First-principles data

SCAN+rVV10 run on Co2 Ga1 Ni1 (P4/mmm) (remark: doubtful: it includes the strain energy of another functional's geometry) finished: ΔH_mix relative to Co3Ga (Pm-3m) and Ni3Ga (Pm-3m) = -10.55 meV/atom